compound & symmetry & case & functional & result \\
\hline
Na2EuGeS4 & I-42m & - & hybrid DFT (HSE06) & calculated direct band gap 2.60 eV \\
scandium orthoniobate (ScNbO$_{4}$) & Pnc2, No. 30 & Sc-site vacancy & r2SCAN with HSE06 band edges & charge-state transition level (2+/0) referenced to the VBM 1.27 eV; charge-state transition level (2+/0) under the CBM 3.65 eV \\